Computed values

r²SCAN+rVV10 predicts that La2SrTe4 (I-42d) has a 50 K vibrational entropy of 54.6 J/(mol K), a 100 K vibrational entropy of 140.7 J/(mol K), a 200 K vibrational entropy of 251.3 J/(mol K), a 298 K vibrational entropy of 318.5 J/(mol K), a 600 K vibrational entropy of 439.6 J/(mol K) and a 1000 K vibrational entropy of 528.5 J/(mol K). r2SCAN gives Al11FeSr (C2/m) a formation energy relative to the convex hull of 59 meV/atom, an E_coh of 3.65 eV per atom, a D(EF) of 0.38 per eV per atom, a γ_bare of 11.7 mJ/(mol K²) and a calculated density of 3.28 g/cc. PBEsol+DMFT gives Al3Ir2RuSc3 (P-62m) a γel of 21.258 mJ/(mol K²). r²SCAN+rVV10 gives Ac3SiSe2 (Immm) a formation energy relative to the convex hull of 0.0 meV/atom, an E_coh of 5.40 eV per atom, a D(EF) of 0.31 per eV per atom, a γ_bare of 4.38 mJ/(mol K²), a calculated density of 7.38 g/cc and a formation energy with SOC of -1.766 eV per atom. r2SCAN gives Ag8Sb (I4/mmm) a formation energy relative to the convex hull of 30 meV/atom, an E_coh of 2.80 eV per atom, a D(EF) of 0.27 per eV per atom, a γ_bare of 5.67 mJ/(mol K²), a calculated density of 10 g/cc and a formation energy with SOC of 0.031 eV per atom. r²SCAN+rVV10 gives Cd3BeSe4 (P-43m) a 50 K vibrational entropy of 52.0 J/(mol K), a 100 K vibrational entropy of 122.4 J/(mol K), a 200 K vibrational entropy of 228.8 J/(mol K), a 298 K vibrational entropy of 300.8 J/(mol K), a 600 K vibrational entropy of 435.2 J/(mol K) and a 1000 K vibrational entropy of 536.0 J/(mol K). r2SCAN predicts that Cu2Pt7La3 (R-3m) has a formation energy relative to the convex hull of 13 meV/atom, an E_coh of 5.90 eV per atom, a D(EF) of 0.54 per eV per atom, a γ_bare of 15.1 mJ/(mol K²), a calculated density of 14.15 g/cc and a formation energy with SOC of -0.931 eV per atom. a learned potential, harmonic, at constant volume, without any electrons' part, on a structure that the potential relaxed and DFT didn't predicts that IrLa2O6 (P2_12_12_1) has a constant-volume heat capacity CV at 298 K (MLIP, harmonic approximation) of 177.3 J/(mol K).